DFT results

With PET-MAD corrected by r²SCAN, we obtain for HfBaSiO5 (C2/c) (temperature: 1200) an average linear CTE (300–1200 K, MD with a DFT-corrected MLIP) of 11.6 ppm/K and a magnitude of the mean CLTE, 300 K to 1200 K of 11.6 ppm/K.